r2SCAN meta-GGA run on tetragonal Ra2AuInO4 (#123) finished: V/N = 19.1 Å3/atom